Compound  Symmetry  Theory  Isotropic Migdal–Eliashberg critical temperature [K]
TiVC2  #59  isotropic Eliashberg theory in PBEsol  6.7
Zr2Nb7Pb  #166  isotropic Eliashberg theory in r2SCAN  9.1